First-principles data

When TiCoAuAl [F-43m, #216] is calculated with r2SCAN, the theoretical electronic band gap is 0.00 eV.